Calculated properties

At the r2SCAN meta-GGA level, Ba4MnTa3O12 (Im-3m) shows a bandwidth of spin-wave excitations of 39 meV.